With r²SCAN, we obtain for Cr4ReB3 in I4/mcm, tetragonal an E of 394 GPa. With r²SCAN+rVV10, we obtain for Si27C57H16 glass (2.452 g/cm3) (remark: a learned potential made the glass) an E of 197.705 GPa, a mean nearest-neighbour bond distance of 1.778 Å, an energy of formation of 0.335 eV per atom and a hydrostatic stress (compression positive) of 2.349 GPa. Calculations on amorphous C51H49 at 2.213 g/cm³ with r²SCAN+rVV10 (remark: a learned potential made the glass) yield an E of 250.488 GPa, a CN_avg of 3.738, a mean nearest-neighbour bond distance of 1.495 Å, an energy of formation of 0.177 eV per atom and a hydrostatic stress (compression positive) of 27.248 GPa.